Calculations on monoclinic Cu6Sn5(001) grown on cubic CdSe(110) with r2SCAN+rVV10 yield a shortest distance across of 2.33 Å and an interface dipole of -0.47 eV. Calculations on cubic TbHg(110) grown on monoclinic Cu2SiS3(010) with r2SCAN+rVV10 yield a shortest distance across of 2.74 Å and an interface dipole of -1.12 eV.